| Compound | Symmetry | Method | Reflectance (450 nm) [%] | Reflectance (550 nm) [%] | Reflectance (633 nm) [%] | Reflectance (650 nm) [%] |
|---|---|---|---|---|---|---|
| Sr$_3$Pd$_2$O$_5$ | #71 | r²SCAN | 20 | 26 | 25 | 24 |
| W$_2$As$_3$ | #12 | r²SCAN | 44 | 44 | 44 | 45 |